Mn2LaCaSi2 [P4mm]
functional: DFT-r2SCAN
volumetric mass density: 4.46 g/cc
decomposition energy ΔEd (compound minus competing phases): 18 meV atom⁻¹
atomization energy per atom: 4.18 eV/atom
N(EF): 0.51 per eV per atom